Calculations on anti-Th3P4-type Bi3La4 with r2SCAN yield a ΔE for the lowest-energy site swap of two unlike atoms of 3.85 eV.